With r2SCAN, we obtain for the yttrium tantalum iridium antimonide YTaIr2Sb2 (Pmn21) a principal EFG component V_zz at the Y site of -2.28 ×10²¹ V/m², a η of the EFG at Y of 0.41, a principal EFG component V_zz at the Ta site of 2.74 ×10²¹ V/m², an absolute value of eQV_zz/h at the tantalum nucleus of 210 MHz and a highest zero-field quadrupole resonance frequency of the Ta nuclei of 44.3 MHz.
With r2SCAN, we obtain for Ag6GeF12 (R-3) a principal EFG component V_zz at the Ag site of 2.97 ×10²¹ V/m², a η of the EFG at Ag of 0.15, a principal EFG component V_zz at the Ge site of 0.54 ×10²¹ V/m², a η of the EFG at Ge of 0.00, an absolute value of eQV_zz/h at the germanium nucleus of 2.58 MHz and a highest zero-field quadrupole resonance frequency of the Ge nuclei of 0.429 MHz.
Calculations on PdAgZn4 intermetallic (C2/m) with r2SCAN yield a principal EFG component V_zz at the Pd site of -1.10 ×10²¹ V/m², a η of the EFG at Pd of 0.68, an absolute value of eQV_zz/h at the palladium nucleus of 17.5 MHz, a highest zero-field quadrupole resonance frequency of the Pd nuclei of 4.88 MHz, a principal EFG component V_zz at the Ag site of 3.67 ×10²¹ V/m² and a η of the EFG at Ag of 0.39.
With r2SCAN+rVV10, we obtain for chalcopyrite CdGeAs2 (I-42d) a principal EFG component V_zz at the As site of -17.0 ×10²¹ V/m², a η of the EFG at As of 0.75, an absolute value of eQV_zz/h at the arsenic nucleus of 128 MHz and a highest zero-field quadrupole resonance frequency of the As nuclei of 69.5 MHz.
With r2SCAN, we obtain for the cerium iron boride Ce5Fe2B6 (R-3m) a principal EFG component V_zz at the Fe site of 1.54 ×10²¹ V/m², a η of the EFG at Fe of 0.00, a principal EFG component V_zz at the B site of 0.49 ×10²¹ V/m², a η of the EFG at B of 0.11, an absolute value of eQV_zz/h at the boron nucleus of 0.484 MHz and a highest zero-field quadrupole resonance frequency of the B nuclei of 0.243 MHz.
With r2SCAN, we obtain for the niobium vanadium antimonide Nb3V8Sb (P3m1) a principal EFG component V_zz at the Sb site of -0.09 ×10²¹ V/m², a η of the EFG at Sb of 0.00, an absolute value of eQV_zz/h at the antimony nucleus of 1.19 MHz and a highest zero-field quadrupole resonance frequency of the Sb nuclei of 0.358 MHz.
With r2SCAN, we obtain for Ba2GaSbO6 (Fm-3m) a principal EFG component V_zz at the Ba site of 0.00 ×10²¹ V/m², a principal EFG component V_zz at the Ga site of 0.00 ×10²¹ V/m², a principal EFG component V_zz at the Sb site of 0.00 ×10²¹ V/m², a principal EFG component V_zz at the O site of 12.4 ×10²¹ V/m², a η of the EFG at O of 0.00 and an absolute value of eQV_zz/h at the oxygen nucleus of 7.67 MHz.
With r2SCAN, we obtain for CoAl5 intermetallic (I4/mcm) a principal EFG component V_zz at the Co site of 1.44 ×10²¹ V/m², a η of the EFG at Co of 0.00, an absolute value of eQV_zz/h at the cobalt nucleus of 14.6 MHz and a highest zero-field quadrupole resonance frequency of the Co nuclei of 3.14 MHz.